Calculations on tetragonal PbAu2F8 in I422, tetragonal with r2SCAN yield a mh* (ab plane) of 6.7 m_e and a mh* (∥ c) of 1.0 m_e.
Calculations on orthorhombic Co2RhS4 in Imma, orthorhombic with r2SCAN yield a mh* (∥ a) of 0.83 m_e, a m*h,b of 1.1 m_e and a mh* (∥ c) of 1.8 m_e.
With r2SCAN, we obtain for trigonal Y6FeSi2S14 in P3, trigonal a mh* (∥ c) of 32 m_e.
With r²SCAN+rVV10, we obtain for Cs2CuCl4 in Pnma a m*h,b of 0.72 m_e and a mh* (∥ a) of 47 m_e.
Calculations on HgSnCl2 in R-3m with r²SCAN+rVV10 yield a mh* (ab plane) of 0.61 m_e and a mh* (∥ c) of 0.82 m_e.
With r²SCAN+rVV10, we obtain for monoclinic Na2Tl3InBr6 in C2/m, monoclinic a mh* (∥ c) of 0.33 m_e, a m*h,b of 0.35 m_e and a mh* normal to the bc plane of 37 m_e.
Calculations on monoclinic C8H17N3O4 in P21, monoclinic with r²SCAN+rVV10 yield a mh* (∥ a) of 2.3 m_e and a m*h,b of 5.7 m_e.
Calculations on monoclinic NiScF5 in C2/c, monoclinic with r²SCAN+U yield a hole band mass in a direction inclined at 15° to [100] of 14 m_e, an effective mass of holes at 15° to the ab-plane normal of 31 m_e and a m*h,b of 33 m_e.
With r²SCAN+rVV10, we obtain for C8H9BrN2O4 in P-1 a m*h,b of 10 m_e.
Calculations on MgZnO2 in P3m1 with r2SCAN yield a mh* (ab plane) of 1.3 m_e and a mh* (∥ c) of 23 m_e.
With r²SCAN+U, we obtain for orthorhombic CaIn2CrF6 in Pmmn, orthorhombic a mh* (∥ c) of 17 m_e, a mh* (∥ a) of 19 m_e and a m*h,b of 24 m_e.
With r²SCAN+U, we obtain for CsNiO2 in C2/m a mh* (∥ c) of 1.6 m_e and a m*h,b of 9.4 m_e.
With r²SCAN+rVV10, we obtain for Cs2Sr2BiP in P4mm a mh* (ab plane) of 0.97 m_e and a mh* (∥ c) of 6.5 m_e.
With r²SCAN+U, we obtain for rhombohedral Cs2KMo3F12 in R-3m, rhombohedral a mh* (ab plane) of 3.0 m_e.
Calculations on tetragonal Ag2PdF6 in P42/mnm, tetragonal with r2SCAN yield a mh* (ab plane) of 3.9 m_e and a mh* (∥ c) of 9.3 m_e.
With r²SCAN+rVV10, we obtain for rhombohedral Rb4Y3NpS8 in R-3m, rhombohedral a mh* (ab plane) of 1.5 m_e and a mh* (∥ c) of 27 m_e.
With r²SCAN+rVV10, we obtain for PbCdI4 in C2/m an effective mass of holes at 10° to the ab-plane normal of 0.57 m_e, a hole band mass in a direction inclined at 10° to [100] of 1.4 m_e and a m*h,b of 1.4 m_e.
Calculations on rhombohedral NiGeF6 in R-3, rhombohedral with r²SCAN+U yield a mh* (ab plane) of 26 m_e.
Calculations on orthorhombic HoCuS2 in Pnma, orthorhombic with r2SCAN yield a m*h,b of 0.70 m_e, a mh* (∥ c) of 1.4 m_e and a mh* (∥ a) of 2.2 m_e.
With r²SCAN+rVV10, we obtain for C11H13BrO3 in C2 a hole band mass in a direction inclined at 19° to [100] of 12 m_e, a m*h,b of 16 m_e and an effective mass of holes at 19° to the ab-plane normal of 43 m_e.
With r2SCAN, we obtain for tetragonal Hf2TiO6 in P42/mnm, tetragonal a mh* (ab plane) of 2.0 m_e and a mh* (∥ c) of 2.3 m_e.
With r²SCAN+rVV10, we obtain for NaLiMnTe2 in P3m1 a mh* (ab plane) of 0.65 m_e and a mh* (∥ c) of 2.4 m_e.
Calculations on orthorhombic Ba3AlP3 in Cmce, orthorhombic with r²SCAN+rVV10 yield a m*h,b of 0.63 m_e, a mh* (∥ c) of 0.88 m_e and a mh* (∥ a) of 4.2 m_e.
Calculations on monoclinic Li2CuNiO4 in C2/c, monoclinic with r²SCAN+U yield a hole band mass in a direction inclined at 18° to [100] of 1.2 m_e, an effective mass of holes at 18° to the ab-plane normal of 1.7 m_e and a m*h,b of 2.8 m_e.